| Compound | Symmetry | Theory | Result |
|---|---|---|---|
| Sr4Pt2Cd6AlGa7 | I-42m | r2SCAN meta-GGA | unit cell volume 907.3 Å³; number of formula units Z 2; volume per atom 22.68 Å³ |
| SrH2 | Fm-3m | GGA-PBE | unit-cell volume 201.2 Å³; number of formula units Z 4 |